polar orthorhombic ZrO₂ (110)/rhombohedral AlF₃ (011̄2)
functional: r2SCAN+rVV10 with HSE06 band edges
valence offset (film less substrate): 2.98 eV
conduction offset (film less substrate): -2.26 eV

PtSSi (P2₁3)
functional: r2SCAN
cohesive energy with spin-orbit coupling: 5.02 eV/atom

alpha-platinum(IV) oxide (P6₃mc), H interstitial
functional: r2SCAN+rVV10 with HSE06 band edges
transition level above valence band (+1/0): 2.09 eV
transition level below conduction band (+1/0): 0.96 eV

MnSb₂Zr₆ (P6̄2m)
functional: r2SCAN
theoretical band gap: 0.00 eV

Br₂I₄Rb₂Th (C2/m)
functional: r2SCAN+rVV10
mean electron effective mass: 4.40 electron masses

Ba2Sb2O7 (Imma)
functional: r2SCAN
mean Bader basin volume (Ba): 22.7 Å³
mean Bader basin volume (Sb): 9.4 Å³
mean Bader basin volume (O): 14.1 Å³

Ba₂Sb₂Zn (Ibam), vanadium on the Zn site
functional: r2SCAN+rVV10 with HSE06 band edges
unpaired electrons (charge +1): 2
unpaired electrons (charge 0): 3

MnPdSb6 (C2/m)
functional: r2SCAN+rVV10
states at the Fermi level: 0.43 per eV per atom